Computed values

compound; symmetry; functional; result
Pd3Ru2Co; R32, no. 155; SevenNet-0 (machine-learned potential); lowest optical phonon frequency at Γ (imaginary shown as negative) -96.18 1/cm
KSc2InS4; P-6m2; r2SCAN; "average Bader volume of K 20.4 Å³; average Bader volume of Sc 10.2 Å³; average Bader volume of In 26.2 Å³; average Bader volume of S 28.8 Å³"